First-principles data

* CoAu2F8 (P21/c): r²SCAN+U Pugh's ratio B/G 1.73, P-wave velocity VP 2.70 km s⁻¹, vt 1.54 km s⁻¹, mean acoustic wave velocity 1.72 km s⁻¹, Debye characteristic temperature 212 K, minimum lattice thermal conductivity 0.55 W/m-K
* Fe2Rh5Zn (I4/mmm): r2SCAN meta-GGA (remark: metallic, and in good metals electrons carry most of the heat) Pugh's ratio B/G 2.55, P-wave velocity VP 5.57 km s⁻¹, vt 2.82 km s⁻¹, mean acoustic wave velocity 3.17 km s⁻¹, Debye characteristic temperature 396 K, minimum lattice thermal conductivity 1.1 W/m-K